Calculated properties

## tetragonal CaIn2Bi intermetallic (P4/mmm, No. 123)
r²SCAN+rVV10 results
shear modulus: 15.1 GPa
Young's modulus: 40.5 GPa
Poisson's ratio σ: 0.34
theoretical density: 7.24 g/cm^3
bulk modulus B: 41.5 GPa
universal anisotropy index (5G_V/GR + KV/KR − 6): 0.13

## orthorhombic barium manganese oxide (Ba4Mn3O10) (Cmce, No. 64)
r²SCAN+U results
shear modulus: 57 GPa
Young's modulus: 145 GPa

## Ti2NiAs (P21/m)
DFT-r2SCAN results
shear modulus: 81.2 GPa
Young's modulus: 208 GPa
Poisson's ratio σ: 0.28
theoretical density: 6.42 g/cm^3
bulk modulus B: 157 GPa
universal anisotropy index (5G_V/GR + KV/KR − 6): 0.64

## orthorhombic manganese iron aluminum boride (Mn2Fe2AlB4) (Immm, No. 71)
DFT-r2SCAN results
shear modulus: 153 GPa
Young's modulus: 359 GPa

## orthorhombic Ti7As2S2 (Imm2, No. 44)
DFT-r2SCAN results
shear modulus: 78.4 GPa
Young's modulus: 200 GPa
Poisson's ratio σ: 0.28
theoretical density: 5.41 g/cm^3
bulk modulus B: 150 GPa

## cubic Os2TaGa intermetallic (Fm-3m, No. 225)
DFT-PBEsol results
shear modulus: 133 GPa
Young's modulus: 348 GPa

## hexagonal tantalum niobium nitride (TaNbN2) (P-6m2, No. 187)
DFT-r2SCAN results
shear modulus: 244 GPa
Young's modulus: 592 GPa

## orthorhombic Sc6Zn5Al intermetallic (Cmmm, No. 65)
DFT-r2SCAN results
shear modulus: 50.8 GPa
Young's modulus: 126 GPa
Poisson's ratio σ: 0.24
theoretical density: 4.63 g/cm^3
bulk modulus B: 82.0 GPa
universal anisotropy index (5G_V/GR + KV/KR − 6): 1.6

## tetragonal strontium manganese titanium oxide (Sr2MnTiO6) (P4/mmm, No. 123)
r²SCAN+U results
shear modulus: 125 GPa
Young's modulus: 308 GPa
Poisson's ratio σ: 0.23
theoretical density: 5.42 g/cm^3
bulk modulus B: 188 GPa
universal anisotropy index (5G_V/GR + KV/KR − 6): 0.00

## orthorhombic Sr2NiPdIn4 intermetallic (Amm2, No. 38)
DFT-r2SCAN results
shear modulus: 27.7 GPa
Young's modulus: 70.6 GPa
Poisson's ratio σ: 0.27
theoretical density: 6.88 g/cm^3
bulk modulus B: 48.4 GPa
universal anisotropy index (5G_V/GR + KV/KR − 6): 0.81

## Ba3In2SnBi6 (P-3m1)
r²SCAN+rVV10 results
shear modulus: 8.5 GPa
Young's modulus: 23.2 GPa
Poisson's ratio σ: 0.37
theoretical density: 7.63 g/cm^3
bulk modulus B: 29.7 GPa
universal anisotropy index (5G_V/GR + KV/KR − 6): 1.4

## Y2NiZnSi2 (Pmm2)
DFT-r2SCAN results
shear modulus: 61.0 GPa
Young's modulus: 152 GPa
Poisson's ratio σ: 0.25
theoretical density: 5.23 g/cm^3
bulk modulus B: 98.4 GPa
universal anisotropy index (5G_V/GR + KV/KR − 6): 0.15

## tetragonal NiAl8 intermetallic (I4/mmm, No. 139)
DFT-r2SCAN results
shear modulus: 41.3 GPa
Young's modulus: 110 GPa
Poisson's ratio σ: 0.33
theoretical density: 3.37 g/cm^3
bulk modulus B: 106 GPa
universal anisotropy index (5G_V/GR + KV/KR − 6): 0.20

## BaAu4In2 (I4/mmm)
DFT-r2SCAN results
shear modulus: 18.6 GPa
Young's modulus: 51.5 GPa
Poisson's ratio σ: 0.38
theoretical density: 12.2 g/cm^3
bulk modulus B: 73.6 GPa
universal anisotropy index (5G_V/GR + KV/KR − 6): 1.6

## hexagonal zirconium nickel phosphide (Zr6NiP2) (P-62m, No. 189)
DFT-r2SCAN results
shear modulus: 74.5 GPa
Young's modulus: 189 GPa
Poisson's ratio σ: 0.27
theoretical density: 6.60 g/cm^3
bulk modulus B: 135 GPa
universal anisotropy index (5G_V/GR + KV/KR − 6): 0.06

## NaGa4PbSb3 (P-43m)
r²SCAN+rVV10 results
shear modulus: 31 GPa
Young's modulus: 75 GPa

## tetragonal palladium gallium selenide (Pd5GaSe) (P4/mmm, No. 123)
DFT-r2SCAN results
shear modulus: 40.8 GPa
Young's modulus: 112 GPa
Poisson's ratio σ: 0.37
theoretical density: 10.2 g/cm^3
bulk modulus B: 147 GPa
universal anisotropy index (5G_V/GR + KV/KR − 6): 0.77

## orthorhombic erbium iridium germanide (ErIrGe2) (Immm, No. 71)
DFT-r2SCAN results
shear modulus: 58.3 GPa
Young's modulus: 153 GPa
Poisson's ratio σ: 0.32
theoretical density: 11.3 g/cm^3
bulk modulus B: 138 GPa
universal anisotropy index (5G_V/GR + KV/KR − 6): 0.66

## tetragonal InWOF2 (P4/mmm, No. 123)
r²SCAN+U results
shear modulus: 29.8 GPa
Young's modulus: 82.1 GPa
Poisson's ratio σ: 0.38
theoretical density: 7.80 g/cm^3
bulk modulus B: 112 GPa
universal anisotropy index (5G_V/GR + KV/KR − 6): 15

## triclinic C22H24La2O16 (P-1, No. 2)
r²SCAN+rVV10 results
shear modulus: 6.5 GPa
Young's modulus: 17.4 GPa
Poisson's ratio σ: 0.35
theoretical density: 2.07 g/cm^3
bulk modulus B: 15.6 GPa
universal anisotropy index (5G_V/GR + KV/KR − 6): 18

## SrCo4B4 (P42/n)
DFT-r2SCAN results
shear modulus: 116 GPa
Young's modulus: 290 GPa

## orthorhombic TiTa4W3 intermetallic (Pmmm, No. 47)
DFT-PBEsol results
shear modulus: 82 GPa
Young's modulus: 220 GPa

## monoclinic Sc6SbSe5 (C2/m, No. 12)
DFT-r2SCAN results
shear modulus: 44 GPa
Young's modulus: 112 GPa

## orthorhombic TiNi2Pt intermetallic (Cmcm, No. 63)
DFT-r2SCAN results
shear modulus: 94.2 GPa
Young's modulus: 248 GPa
Poisson's ratio σ: 0.32
theoretical density: 11.8 g/cm^3
bulk modulus B: 227 GPa
universal anisotropy index (5G_V/GR + KV/KR − 6): 0.35

## filled skutterudite UFe4P12
DFT-r2SCAN results
shear modulus: 132 GPa
Young's modulus: 314 GPa
Poisson's ratio σ: 0.19
theoretical density: 5.95 g/cm^3
bulk modulus B: 171 GPa
universal anisotropy index (5G_V/GR + KV/KR − 6): 0.00

## monoclinic magnesium iron titanium nitride (Mg2FeTi3N6) (C2/m, No. 12)
DFT-r2SCAN results
shear modulus: 164 GPa
Young's modulus: 398 GPa

## high-temperature clinoenstatite (MgSiO3)
r²SCAN+rVV10 results
shear modulus: 69 GPa
Young's modulus: 175 GPa
lab value: MgSiO3 (perovskite, Pnma): shear modulus 175 GPa (298 K); MgSiO3 (phase not stated): Young's modulus 90 GPa (ceramic)

## triclinic silver titanium telluride (AgTi2Te4) (P-1, No. 2)
r²SCAN+rVV10 results
shear modulus: 22.0 GPa
Young's modulus: 57.0 GPa
Poisson's ratio σ: 0.30
theoretical density: 6.54 g/cm^3
bulk modulus B: 46.1 GPa
universal anisotropy index (5G_V/GR + KV/KR − 6): 0.60

## tetragonal TaNbSi2As2 (P4mm, No. 99)
DFT-r2SCAN results
shear modulus: 106 GPa
Young's modulus: 262 GPa
Poisson's ratio σ: 0.23
theoretical density: 8.23 g/cm^3
bulk modulus B: 164 GPa
universal anisotropy index (5G_V/GR + KV/KR − 6): 0.21

## NiRhCu6 (P4/mmm)
DFT-r2SCAN results
shear modulus: 49.5 GPa
Young's modulus: 136 GPa
Poisson's ratio σ: 0.38
theoretical density: 9.68 g/cm^3
bulk modulus B: 183 GPa
universal anisotropy index (5G_V/GR + KV/KR − 6): 3.7

## trigonal Pt5Ag intermetallic (P-3m1, No. 164)
DFT-r2SCAN results
shear modulus: 57 GPa
Young's modulus: 157 GPa

## cubic ScMgZn2 intermetallic (Fm-3m, No. 225)
DFT-r2SCAN results
shear modulus: 49.5 GPa
Young's modulus: 121 GPa
Poisson's ratio σ: 0.22
theoretical density: 4.76 g/cm^3
bulk modulus B: 73.4 GPa
universal anisotropy index (5G_V/GR + KV/KR − 6): 1.2